First-principles data

formula, symmetry, method, result
zirconium manganese oxide (Zr₃MnO), Pm3̄m, r²SCAN, conventional cell volume (5 atoms) 88.03 Å³
WAu₃ intermetallic, P4/nmm, PBEsol, conventional cell volume (Z = 2) 134.1 Å³
CI₂La₄Os, P3̄m1, r²SCAN, conventional cell volume (Z = 1) 238.6 Å³; volume per atom 29.83 Å³
V₂ZnPd₅ intermetallic, I4/mmm, PBEsol, conventional cell volume 226.4 Å³; number of atoms in the cell 16
CuMgOF2, P1, r²SCAN, unit-cell volume 874.4 Å³; number of formula units Z 16
vanadium carbide (V₃C), Cmcm, PET-OMAD-S (machine-learned potential), cell volume V 168.3 Å³; number of atoms in the cell 16
As₂K₂PtSe₆, P3̄, r2SCAN+rVV10, unit-cell volume 293.3 Å³; number of formula units Z 1; volume per atom 26.66 Å³
tungsten chromium nitride (WCrN), P4/nmm, SCAN, volume of the conventional unit cell (Z = 2) 62.85 Å³
zirconium niobium carbide (ZrNb₂C₃), Immm, PBE, unit cell volume (12 atoms) 141.5 Å³; volume per atom 11.80 Å³
MgCdZn2S4, P-4m2, r²SCAN, volume of the unit cell 173.5 Å³; number of formula units Z 1
Ba6As2ON, P21/c, r2SCAN+rVV10, volume of the conventional unit cell (20 atoms) 602.6 Å³
Co₃S₄ (tricobalt tetrasulfide), Fd3̄m, r²SCAN, volume of the unit cell (56 atoms) 792.3 Å³
vacancy-ordered double perovskite Cs2PbCl6, Fm-3m, PBEsol, cell volume (36 atoms) 1132 Å³
GeSiSn, Imm2, PBEsol, cell volume (12 atoms) 304.6 Å³
lutetium silver telluride (LuAgTe₂), P3m1, r2SCAN+rVV10, unit-cell volume 122.2 Å³; number of formula units Z 1
tantalum niobium carbide (Ta₃NbC), C2/m, r²SCAN, conventional cell volume (Z = 4) 312.6 Å³